Computed values

compound & space group & system & method & remark & result \\
\hline
monoclinic ZrO$_{2}$ & - & (V$_{O}$ + C$_{O}$) complex & hybrid DFT (HSE06) & C_O–v_O(+6) may not be converged & trap level E$_{t}$ − E$_{v}$ (0/+6) 2.59 eV; trap depth E$_{c}$ − E$_{t}$ (0/+6) 2.61 eV \\
HfSe$_{3}$ & P2$_{1}$/m & point defect H$_{i}$ & hybrid DFT (HSE06) & - & trap level E$_{t}$ − E$_{v}$ (0/+1) 0.68 eV; donor ionization energy (0/+1) 0.26 eV \\